First-principles data

Calculations on Al1 Ni1 Y1(101) (Pnma) with RPBE yield an energy of nitrogen adsorption with the revised Perdew–Burke–Ernzerhof (RPBE) functional of -1.38 eV.
Calculations on SrYInSnO6 (R3) with DFT-r2SCAN yield a frequency of the lowest Γ-point optical mode (negative values denote imaginary frequencies) of 108.3 cm⁻¹, a mean clamped-ion dielectric constant of 3.921, an isotropically averaged refractive index n(λ → ∞) of 1.980 and an optical birefringence (extraordinary minus ordinary) of -0.060.
With DFT-r2SCAN, we obtain for Y2NiRh3 (P63/mmc) a magnetisation μ0M of 0.098 T and a spin polarization at the Fermi level of -20 %.
Calculations on Co1 Ni1 V6 (Pm-3) with DFT-r2SCAN yield a bulk modulus B of 222 GPa.
With r2SCAN with HSE06 band edges, we obtain for a Pt interstitial in 4H-silicon carbide (P63mc) (under the most favorable growth conditions for the defect) (remark: further charges may be stable) an energy of formation for net charge +4 with the electron chemical potential at the VBM of 8.29 eV, an energy of formation for net charge +3 with the electron chemical potential at the VBM of 8.33 eV, an energy of formation for net charge +2 with the electron chemical potential at the VBM of 7.33 eV, an energy of formation for net charge +1 with the electron chemical potential at the VBM of 8.16 eV and an energy of formation for net charge 0 with the electron chemical potential at the VBM of 9.70 eV.
Calculations on Au3 Sn2 (Fdd2) with DFT-r2SCAN yield an electric field gradient Vzz at Sn of -2.94 ×10²¹ V/m² and a Sn quadrupolar asymmetry parameter ηQ of 0.84.
With HSE06 with spin–orbit coupling, we obtain for electrons in SrNb2O6 (P21/c) a maximum power factor divided by relaxation time at 300 K of 11 ×10¹⁰ W/(m K² s), a maximum power factor divided by relaxation time at 600 K of 28 ×10¹⁰ W/(m K² s) and a maximum power factor divided by relaxation time at 900 K of 43 ×10¹⁰ W/(m K² s).
Calculations on bilayer PbBi2S4 with r2SCAN+rVV10 (remark: this method failed a lab check: work of separation) yield a reversible work of separation per unit interface area of 0.279 J m⁻².
With DFT-r2SCAN, we obtain for Y4Rh2IrCu (P4/mmm) an atomic volume of 20.1 Å3/atom.
Calculations on Mo3 Si4 U2 (P21/c) with DFT-r2SCAN yield an electronic DOS at the Fermi energy of 0.64 per eV per atom.
With PBEsol+DMFT, we obtain for a (100)-cut slab of Mn1 Pd1 Si2 Y1 (~8 Å thick, outermost Mn replaced by Cu) a long-time d-shell moment in the paramagnet (maximum over sites) of 2.673 μB and a maximum equal-time d-shell moment of 3.055 μB.
Calculations on Bi1 In1 Se3 (Pnma) with r2SCAN+rVV10 yield a 4p-projected electron count per Se site in the occupied bands of 4.5 and a Se 4p-band center vs. VBM (occupied states) of -1.98 eV.
Calculations on the Y vacancy in yttrium scandate (Ibca) (Wyckoff position 8d at (0.25, 0.03, 0)) with DFT-HSE06 (remark: further charges may be stable) yield a (-3/-1) defect level above the top of the valence band of 1.94 eV and a (-3/-1) defect level below the bottom of the conduction band of 3.70 eV.
With DFT-r2SCAN, we obtain for In2Ga4AsN3Sb2 (P1) an avg. distance from N to its 4 NNs of 2.117 angstrom.
Calculations on Au1 Ca1 (Cmcm) with DFT-r2SCAN yield a volume-specific absorption cross-section σ_abs/V of a small sphere in H₂O (400–700 nm) of 33 μm²/μm³ and a volume-specific absorption cross-section σ_abs/V of a small sphere in H₂O (700–1350 nm) of 7.3 μm²/μm³.
Calculations on Mo3 Pd2 Rh3 (Immm) with DFT-r2SCAN yield a 4d-projected electron count per Mo site in the occupied bands of 5.1, a Mo 4d-band center vs. EF (occupied states) of -2.91 eV, a 4d-projected electron count per Rh site in the occupied bands of 8.2, a Rh 4d-band center vs. EF (occupied states) of -3.20 eV, a 4d-projected electron count per Pd site in the occupied bands of 9.2 and a Pd 4d-band center vs. EF (occupied states) of -3.56 eV.
With PET-OMAD-S (machine-learned potential), we obtain for Al1 As1 B1 Sb1 (R3m) (remark: metallic, and in good metals electrons carry most of the heat; the lattice part leaves out scattering by electrons, so may be too high) a frequency of the lowest Γ-point optical mode (negative values denote imaginary frequencies) of 67.90 cm⁻¹, a lattice thermal conductivity (κxx + κyy + κzz)/3 at 300 K of 15.59 W/m·K, an in-plane (⊥ c) lattice thermal conductivity at 300 K of 15.21 W/m·K, a lattice thermal conductivity κL along c at 300 K of 16.37 W/m·K and an average lattice thermal conductivity of the isotopically pure crystal at 300 K of 15.82 W/m·K.
Calculations on a H interstitial in cation-ordered rock-salt lithium orthoniobate with DD-RSH-CAM yield a ZPL position for hole capture by a center of charge 0 of 5.63 eV, a Franck-Condon shift dFC for capture of a hole by a center of charge 0 of 1.48 eV, a free-to-bound emission peak (radiative hole capture, initial q = 0) of 4.15 eV and a FWHM at 300 K of the luminescence from hole capture by a centre of charge 0 of 0.84 eV.
With DFT-r2SCAN, we obtain for Al4 Ga2 Sc3 (C2/m) an electric field gradient Vzz at Ga of 4.71 ×10²¹ V/m², a Ga quadrupolar asymmetry parameter ηQ of 0.08, an absolute value of eQV_zz/h at the gallium nucleus of 19.5 MHz and a highest pure quadrupole resonance frequency of gallium of 9.74 MHz.
Calculations on Cu2 Sc3 Zn1 (P4/mmm) (+0.5% strain applied along the [110] axis) with DFT-PBEsol yield a frequency of the lowest Γ-point optical mode (negative values denote imaginary frequencies) of 102.5 cm⁻¹.
With DFT-r2SCAN, we obtain for Nd2Ir2O7 (Fd-3m) a calculated density of 9.28 g/cm^3.
With DFT-PBEsol, we obtain for the (110) surface of MgCoAs (Pnma) (5.0 Å film) a density of states within about 0.2 eV of the Fermi energy of 0.677 states/eV per atom, a spin polarization near EF of -25.75 % and a maximum spin magnetic moment on a single atom of 0.937 μB.
With DFT-r2SCAN, we obtain for Ca3 Cu1 (P4/mmm) an average volume of calcium atoms by Bader partitioning of 28.7 Å³ and an average volume of copper atoms by Bader partitioning of 41.1 Å³.
Calculations on Fe3 Sn1 (Pmmn) with DFT-r2SCAN yield a d(log moment)/d(log volume) of 0.57 and a modulus of hydrostatic compression of 117 GPa.